Computed values

HSE06 predicts that a neutral Cu vacancy (site 2 of 3) in Sr2Cu4GeP3 (P-4m2) (40-atom cell) has a density of states N(E) averaged over approximately EF ± 0.4 eV of 0.265 states/eV per atom.

r2SCAN gives IrCa4O6 (R-3c) (temperature: 600 K) a lattice thermal conductivity (κl) along [100] of 1.8 W m⁻¹ K⁻¹, a lattice contribution to the b-axis thermal conductivity of 1.8 W m⁻¹ K⁻¹ and a phonon thermal conductivity parallel to c of 3.0 W m⁻¹ K⁻¹.

PBEsol predicts that In4AuAg2 (C2/m) (in the Pd2AuIn4 lattice) has a density of states N(E) averaged over approximately EF ± 0.2 eV of 0.348 states/eV per atom.

HSE06 gives a Pb substitutional on Bi in BiBaBS4 (C2/m) a charge-state transition level (+/−) referenced to the VBM of 1.06 eV and a charge-state transition level (+/−) under the CBM of 1.73 eV.

r2SCAN+rVV10 gives AmSI (R-3m) a magnitude of ms(Am) with SOC of 5.64 Bohr magnetons and a total spin magnetization with SOC of 5.85 μB per formula unit.

WC gives Sn3WS4Se4 (Cm) a density of states N(E) averaged over approximately EF ± 0.4 eV of 0.386 states/eV per atom.

r2SCAN with HSE06 band edges gives interstitial O in MgGa2O4 (P4122) (remark: further charges may be stable) a number of unpaired electrons (q = +1) of 1, a number of unpaired electrons (q = 0) of 0.00, a number of unpaired electrons (q = -1) of 1 and a number of unpaired electrons (q = -2) of 0.00.

HSE06 gives NiRuBaAs2 (I-4m2) a lowest optical phonon frequency at Γ (imaginary shown as negative) of 88.00 cm-1.

r2SCAN predicts that K2VO2F3 (Pnma) has a shear modulus of 21.8 GPa, an elastic modulus (E) of 55.1 GPa, a ν of 0.27, a theoretical density of 3.10 g/cc, a bulk modulus of elasticity of 39.0 GPa and a universal anisotropy factor AU of 0.22.

r2SCAN with HSE06 band edges gives interstitial H in zinc-blende AlAs (F-43m) (in the growth that favours it most) an energy of formation for net charge +1 with the electron chemical potential at the VBM of 1.11 eV and an energy of formation for net charge -1 with the electron chemical potential at the VBM of 3.17 eV.

WC predicts that PdCa2O4 (Cmmm) (remark: doubtful) has a hole effective mass (harmonic mean over directions) of 1.565 m_e.

r2SCAN+rVV10 predicts that KMgH3(110) on top of SnO2(100) has a work of separation W_sep of 1.80 J/m^2, a closest atomic contact across the interface of 1.79 angstrom and an interface dipole potential of -2.03 eV.

r2SCAN predicts that Pt9Hf2Mg (P4/mmm) has a plasma frequency ωp of 3.75 eV, a root-mean-square Fermi velocity of 4.06 ×10⁵ m/s, a ρλ of 16.7 ×10⁻¹⁶ Ω m², a smallest principal plasma frequency of 3.56 eV, a largest principal value of ωp of 3.85 eV and a ρ × λ (best axis) of 15.7 ×10⁻¹⁶ Ω m².

r2SCAN predicts that Sn2Pd2NbSc (Pmn21) has an rms vibrational amplitude of Sc in the a direction at 298 K of 0.075 angstrom, an rms vibrational amplitude of Sc in the b direction at 298 K of 0.077 angstrom, an rms thermal displacement of Sc atoms parallel to c at 298 K of 0.075 angstrom, an rms vibrational amplitude of Nb in the a direction at 298 K of 0.066 angstrom, an rms vibrational amplitude of Nb in the b direction at 298 K of 0.066 angstrom and an rms thermal displacement of Nb atoms parallel to c at 298 K of 0.066 angstrom.

r2SCAN gives In4Mg3Sr2 (Cmce) a ratio of absorption cross-section to particle volume for a small sphere suspended in water at wavelengths of 400 to 700 nm of 19 μm²/μm³ and a ratio of absorption cross-section to particle volume for a small sphere suspended in water at wavelengths of 700 to 1350 nm of 3.8 μm²/μm³.

r2SCAN gives B_i migration in zinc-blende indium(III) phosphide (q = +1) an Em (3D) of 0.77 eV.

r2SCAN+rVV10 gives C7H7ClN2O3 (C2/c) a mean Bader basin volume V_Bader of C of 9.6 Å3, a mean Bader basin volume V_Bader of H of 4.0 Å3, a mean Bader basin volume V_Bader of O of 17.8 Å3, a mean Bader basin volume V_Bader of N of 13.6 Å3 and a mean Bader basin volume V_Bader of Cl of 33.6 Å3.

r2SCAN+SOC predicts that valence-band holes in CdCON2H4Cl2 (P-1) (remark: The holes are so heavy that they may hop rather than move in bands, which the calculation assumes) has a S at carrier concentration 1e+18 cm⁻³ and T = 900 K of 827 μV/K, a S at carrier concentration 1e+19 cm⁻³ and T = 900 K of 629 μV/K, a S at carrier concentration 1e+20 cm⁻³ and T = 900 K of 430 μV/K and a S at carrier concentration 1e+21 cm⁻³ and T = 900 K of 229 μV/K.

HSE06 gives VTaGe (Imma) a lowest optical phonon frequency at Γ (imaginary shown as negative) of 104.7 cm-1.

r2SCAN predicts that D024 Pd3Hf (P63/mmc) has an interband ε2 at 3 eV of 25 and an interband ε2 at 5 eV of 9.7.

r2SCAN+rVV10 predicts that SmLaSiO5 (C2/c) (remark: 4f moments left out) has a net magnetic moment μ of 0.00 Bohr magnetons per atom.

PBEsol gives Bi3In3SeS7 (Cm) a density of states N(E) averaged over approximately EF ± 0.4 eV of 0.237 states/eV per atom and a ΔH_mix relative to In3Bi3Se8 (R-3m) and In3Bi3S8 (R-3m) of 1.746 meV/atom.

HSE06+SOC gives electrons as charge carriers in Sr5Si2N6 (C2/c) a S at carrier concentration 1e+18 cm⁻³ and T = 300 K of -382 μV/K, a S at carrier concentration 1e+19 cm⁻³ and T = 300 K of -194 μV/K and a S at carrier concentration 1e+20 cm⁻³ and T = 300 K of -57 μV/K.

HSE06 gives Fe2RbSe3 (Cmcm) an electronic contribution to the dielectric constant of 6.24, a refr. index of 2.50, a Δn of 0.582, a normal-incidence reflectance below the band gap of 0.183 and a clamped-ion polarisability of 23.6 Å³ per formula unit.

r2SCAN gives Sn2InNi3 (P6/mmm) (+1.5% (0001) biaxial strain) a cell parameter a of 5.356 angstrom, a lattice constant c of 4.195 angstrom, a theoretical density of 8.419 g/cc, an average nearest-neighbour interatomic distance of 2.618 angstrom, a minimum first-shell coordination distance d_min of Sn of 2.606 angstrom and a longest Sn bond length in the first coordination shell of 2.606 angstrom.

r2SCAN gives Sc6MnBi2 (P-62m) a normalized volume derivative of the magnetic moment, (V/M)(dM/dV) of 1.02.

r2SCAN+rVV10 gives In2CdBr2Cl2 (C2/m) an electron effective mass m* (in-plane) of 0.52 m_e, an electron effective mass for density of states calculations of 0.85 m_e, a 300 K effective density of conduction-band states NC of 2e+19 per cm³, an energy distance from the lowest conduction band to the next of 1.00 eV, an effective hole mass of 1.5 m_e and an in-plane hole mass of 2.1 m_e.

r2SCAN predicts that TaFeRuSi (F-43m) has a net magnetic moment μ of 0.00 Bohr magnetons per atom.

r2SCAN predicts that MnP-type PdSi (Pnma) (-3% biaxial strain in the (001) plane) (remark: without LO-TO splitting) has a highest-frequency Γ mode without LO–TO splitting of 395 cm-1.

r2SCAN predicts that GaCo3Fe2 (P-3m1) has a shear modulus of 112 GPa and an elastic modulus (E) of 286 GPa.

r2SCAN gives a (110)-oriented Ru4TaHf3 surface (P4/mmm) a work function Φ of 4.47 eV.

r2SCAN predicts that AlGa3Zn3 (P63/m) has a L* value of 98, a CIELAB red-green coordinate a* of 0.00, a b* of 0.00 and a CIELAB chroma C* of 0.00.